First-principles data

According to r2SCAN+rVV10, hexagonal BaLaBeO3F [P-6m2] has a volume of the conventional unit cell of 112.5 Å³ and a number of atoms in the cell of 7.